Calculated properties

Within r2SCAN, Ti2CuSi4 (Cmcm) is found to have a volume of the conventional unit cell (28 atoms) of 387.8 Å³.

AlCuNi₂ (Fm-3m) was studied in MACE-MPA-0 (machine-learned potential), where its volume of the conventional unit cell (16 atoms) equals 186.3 Å³.

CZTS (Cu₂ZnSnS₄) (P-42m) was studied in AM05, where its cell volume equals 159.0 Å³, its number of atoms in the cell equals 8 and its volume per atom equals 19.88 Å³.

Sn₂Cu₃Ag₃ (Pmm2) was studied in PBEsol, where its volume of the unit cell (Z = 1) equals 129.1 Å³.